Au5 Mn2 in C2/m, No. 12
functional: r2SCAN
unit cell volume: 235.8 Å³
number of formula units Z: 2
volume per atom: 16.84 Å³

Sb1 Tl3 in R-3c, No. 167
functional: r2SCAN
unit-cell volume (hexagonal axes): 743.0 Å³
number of formula units Z: 6

Ca1 Ir2 Sn7 in I4/mmm, No. 139
functional: HSE12
volume of the unit cell (Z = 2): 462.0 Å³
volume per atom: 23.10 Å³

Be1 O3 Zn2 in Imm2, No. 44
functional: r2SCAN
volume of the conventional unit cell (12 atoms): 118.8 Å³
volume per atom: 9.900 Å³

Ag2 C2 N2 O1 S1 in Pm, No. 6
functional: LDA
unit cell volume (Z = 1): 123.5 Å³

Ge1 In1 Te2 in R-3m, No. 166
functional: optB88-vdW
conventional cell volume (hexagonal axes): 352.1 Å³
number of atoms in the cell: 12
volume per atom: 29.34 Å³

Ge4 Pt1 S3 Te2 in I4mm, No. 107
functional: PBEsol
unit cell volume: 425.3 Å³
number of formula units Z: 2

Co1 Nb1 Si2 in P4/nmm, No. 129
functional: r2SCAN
unit cell volume: 109.0 Å³
number of formula units Z: 2
volume per atom: 13.62 Å³

C2H6ClCuN7 in P21/c, No. 14
functional: r2SCAN+rVV10
conventional cell volume: 702.4 Å³
number of atoms in the cell: 68

Ba2RuRhPb2 in P-4m2
functional: PBEsol
conventional cell volume: 171.9 Å³
number of formula units Z: 1
volume per atom: 28.65 Å³

MgCu2-type LuAl2
functional: AM05
unit cell volume: 453.1 Å³
number of formula units Z: 8

Sc2IrNi2Pt in C2/c
functional: PET-OMat-S (machine-learned potential)
conventional cell volume (24 atoms): 370.3 Å³

VTi2GeSi5 in I4mm
functional: PET-OMat-S (machine-learned potential)
cell volume: 255.5 Å³
number of formula units Z: 2

Ca1 Cd1 Sr1 in P4/mbm, No. 127
functional: r2SCAN
cell volume V (Z = 4): 451.9 Å³

Mn1 O8 P2 Sr1 in P-1, No. 2
functional: r2SCAN+U
unit cell volume (24 atoms): 299.8 Å³
volume per atom: 12.49 Å³

Pb1 U1 in I41/amd, No. 141
functional: PBEsol
unit-cell volume (Z = 4): 203.9 Å³
volume per atom: 25.48 Å³

B4 Ga1 Mo2 Ta1 in Pmmm, No. 47
functional: r2SCAN
volume of the unit cell: 82.56 Å³
number of atoms in the cell: 8
volume per atom: 10.32 Å³

Br2 Ge1 I1 Rb1 in P4/mmm, No. 123
functional: r2SCAN
volume of the unit cell: 177.8 Å³
number of atoms in the cell: 5
volume per atom: 35.56 Å³

PtMn in P4/mmm
functional: MS2
conventional cell volume (Z = 1): 28.38 Å³

Cd3 O14 Si4 Sr3 in P1, No. 1
functional: r2SCAN
cell volume V: 350.4 Å³
number of atoms in the cell: 24

KRh2P2 in I4/mmm
functional: PBEsol
unit cell volume (10 atoms): 194.0 Å³

Ba2InGaO5 in Imma
functional: r2SCAN
unit cell volume (36 atoms): 565.9 Å³

Al4 Co1 Mn1 Ni2 in P4/mmm, No. 123
functional: MACE-MPA-0 (machine-learned potential)
cell volume V (Z = 1): 96.64 Å³
volume per atom: 12.08 Å³

B1 Hf2 N1 in Cmcm, No. 63
functional: r2SCAN
unit cell volume: 196.2 Å³
number of formula units Z: 4
volume per atom: 12.26 Å³